DFT results

MS-B86bl run on NiSiS [Pca21], on the lattice of PtSiS finished: orientationally averaged effective hole mass (harmonic average) = 0.410 m0
PET-MAD-S 1.6+D3(BJ) (machine-learned potential) run on Sc2Sr3O6 [I4/mmm] finished: frequency of the lowest Γ-point optical mode (negative values denote imaginary frequencies) = 74.95 cm-1